First-principles data

Q: What does DFT (PBEsol) give for Ba2NH (R-3m)?
A: The Voigt–Reuss–Hill shear modulus is 21.36 GPa, the Young's modulus (Voigt–Reuss–Hill average) is 53.70 GPa, the second-order elastic constant C11 is 75.17 GPa, the second-order elastic constant C12 is 24.71 GPa and the second-order elastic constant C13 is 20.16 GPa.

Task: estimate the r2SCAN meta-GGA result for monoclinic MnRh3Si2 (P21/m, no. 11).
Answer: rigidity modulus 67 GPa and Young modulus 179 GPa

Task: estimate the AM05 result for hexagonal cadmium selenide (P63/mmc, no. 194).
Answer: electronic density of states near the Fermi level (within about 0.2 eV) 0.064 states/eV per atom

Q: What does r²SCAN+rVV10 give for orthorhombic BaBiCuS3 (Cmcm, no. 63)?
A: The D_calc is 5.92 g/cc, the energy above the convex hull of competing phases is -8 meV atom⁻¹ and the cohesive energy per atom is 4.14 eV per atom.